{"compound": "NbGaCoS4", "space_group": "Pnnm", "method": "r2SCAN+rVV10", "magnetic moment per formula unit [μB]": 0.00}
{"compound": "KCrAs2O7", "space_group": "C2", "method": "HSE", "remark": "another spin order may be lower", "magnetic moment [μB/formula unit]": 3.00}
{"compound": "PbRbF3", "space_group": "Pnma", "method": "GGA-PBE", "net moment per formula unit [μB]": 0.00}
{"compound": "BeZrHfGe3Se", "space_group": "P4/nmm", "method": "r²SCAN", "total spin moment [μB per formula unit]": 0.00}